Simulation summary

Q: What does DFT-LDA give for L12 MnZn3 (Pm-3m) (remark: not the ground state; doubtful)?
A: The cell volume (Z = 1) is 48.18 Å³.

Q: What does GFN1-xTB (tight binding) give for diamond cubic Si (Fd-3m)?
A: The cell volume is 175.9 Å³ and the number of atoms in the cell is 8.

Q: What does rVV10 give for SnAl2Mn3 (Cmmm, no. 65)?
A: The cell volume (Z = 2) is 174.1 Å³ and the volume per atom is 14.51 Å³.

Task: estimate the PET-OMAD-S (machine-learned potential) result for Sn7Si (R3m).
Answer: cell volume (hexagonal axes, 24 atoms) 785.8 Å³

Q: What does DFT (PBEsol) give for Ir3RuLa2 (P6_3/mmc, no. 194)?
A: The cell volume is 221.8 Å³, the number of atoms in the cell is 12 and the volume per atom is 18.48 Å³.

Q: What does r2SCAN+D3(BJ)-ATM give for VSrP2O8 (C2/m, no. 12)?
A: The cell volume (24 atoms) is 300.2 Å³.

Task: estimate the r2SCAN meta-GGA result for In5Al2GaTe8 (C2).
Answer: cell volume 1031 Å³ and number of formula units Z 2

Q: What does PET-OMat-S (machine-learned potential) give for MoAl5 (P6322)?
A: The cell volume is 184.5 Å³, the number of atoms in the cell is 12 and the volume per atom is 15.37 Å³.

Task: estimate the r2SCAN meta-GGA result for Mg6VO8 (Fm-3m).
Answer: cell volume (Z = 4) 592.2 Å³

Task: estimate the r2SCAN meta-GGA result for NiScY (C2/m, no. 12).
Answer: cell volume 266.6 Å³ and number of atoms in the cell 12

Q: What does SevenNet-0 (machine-learned potential) give for ordered In0.625Ga0.375As (C2/m, no. 12)?
A: The cell volume (32 atoms) is 704.3 Å³.

Q: What does r2SCAN meta-GGA give for AlTi7 (Fm-3m, no. 225)?
A: The cell volume (32 atoms) is 547.5 Å³ and the volume per atom is 17.11 Å³.

Task: estimate the DFT-LDA result for PtCoFe2La2B4 (C222, no. 21).
Answer: cell volume (20 atoms) 268.7 Å³ and volume per atom 13.43 Å³

Task: estimate the HSE06 hybrid DFT result for V (Im-3m, no. 229).
Answer: cell volume 26.12 Å³ and number of atoms in the cell 2

Q: What does HSEsol give for Au5Ti (Cmmm, no. 65)?
A: The cell volume (Z = 2) is 201.8 Å³.

Q: What does r2SCAN+rVV10 give for InRb4I5 (I4, no. 79)?
A: The cell volume is 943.4 Å³ and the number of atoms in the cell is 20.